Within PET-OMat-S (machine-learned potential), Hf4ZnSn intermetallic [C2/m, monoclinic] is found to have a cell volume V (12 atoms) of 251.6 Å³.
Within PET-OMAD-S+D3(BJ) (machine-learned potential), rhombohedral Bi2Se3 is found to have a cell volume V (hexagonal axes, Z = 3) of 398.5 Å³.
Within HSE06 hybrid DFT, Mg6SbAsN2 [P4/mmm, tetragonal] is found to have a cell volume V (Z = 2) of 312.0 Å³.
Within HSE06 hybrid DFT, BaAg2 intermetallic [P6/mmm, hexagonal] is found to have a cell volume V of 91.75 Å³ and a number of atoms in the cell of 3.
strontium tin oxide (Sr4Sn3O10) [Pbca, orthorhombic] was studied in r2SCAN meta-GGA, where its cell volume V equals 947.2 Å³, its number of atoms in the cell equals 68 and its volume per atom equals 13.93 Å³.
niobium cobalt silicide (Nb4CoSi) [P4/mcc, tetragonal] was studied in GGA-PBEsol, where its cell volume V (12 atoms) equals 186.6 Å³.
Within r²SCAN+D3(BJ), NbOBr2 [C2] is found to have a cell volume V (Z = 4) of 367.3 Å³.
Within r²SCAN+D3(BJ), Zn2SSe [P3m1, trigonal] is found to have a cell volume V of 166.3 Å³ and a number of formula units Z of 2.
Within GGA-PBE, AlGa3PAs3 [Cm, monoclinic] is found to have a cell volume V (16 atoms) of 367.2 Å³ and a volume per atom of 22.95 Å³.
Mo5W4Al intermetallic [P4/mmm, tetragonal] was studied in HSE06 hybrid DFT, where its cell volume V (10 atoms) equals 155.0 Å³.
Within HSE06 hybrid DFT, Zr2MoPt intermetallic [Fm-3m, cubic] is found to have a cell volume V of 290.0 Å³ and a number of formula units Z of 4.
AlB2 [P6/mmm] was studied in GGA-PBEsol, where its cell volume V equals 25.46 Å³ and its number of formula units Z equals 1.
Within MACE-MPA-0 (machine-learned potential), Ag8Ga intermetallic [I4/mmm, tetragonal] is found to have a cell volume V (18 atoms) of 321.1 Å³ and a volume per atom of 17.84 Å³.
Within optB86b-vdW, BaSe3 [C2/m] is found to have a cell volume V (Z = 2) of 230.4 Å³ and a volume per atom of 28.81 Å³.
Within GGA-PBEsol, sodium barium arsenide (Na4BaAs2) [R-3m, rhombohedral] is found to have a cell volume V (hexagonal axes, 21 atoms) of 558.4 Å³ and a volume per atom of 26.59 Å³.
Hf2ZrCo intermetallic [Pnma, orthorhombic] was studied in r2SCAN meta-GGA, where its cell volume V equals 313.8 Å³ and its number of formula units Z equals 4.
InGaAlAs3 [Imm2] was studied in r²SCAN+D3(BJ), where its cell volume V equals 291.0 Å³, its number of formula units Z equals 2 and its volume per atom equals 24.25 Å³.
Within r2SCAN meta-GGA, tungsten palladium silicide (WPd72Si23) [P1, triclinic] is found to have a cell volume V (Z = 1) of 1400 Å³.
iridium nickel germanide (IrNi2Ge4) [R-3m, rhombohedral] was studied in r2SCAN meta-GGA, where its cell volume V (hexagonal axes) equals 317.4 Å³, its number of atoms in the cell equals 21 and its volume per atom equals 15.12 Å³.
Within GGA-PBEsol, TiTaCr4 intermetallic [F-43m, cubic] is found to have a cell volume V of 316.7 Å³ and a number of formula units Z of 4.
Within r²SCAN+rVV10, sodium zinc phosphide (NaZnP) [P4/nmm, tetragonal] is found to have a cell volume V (6 atoms) of 109.6 Å³.
ZnMgCd2S3Te [Pm, monoclinic] was studied in PET-MAD-S 1.6 (machine-learned potential), where its cell volume V equals 203.4 Å³ and its number of atoms in the cell equals 8.
barium nickel fluoride (Ba6Ni7F26) [Immm, orthorhombic] was studied in r²SCAN+U, where its cell volume V (Z = 2) equals 1078 Å³.
Au2SrBaAsP [C222_1, orthorhombic] was studied in r2SCAN meta-GGA, where its cell volume V (24 atoms) equals 612.5 Å³.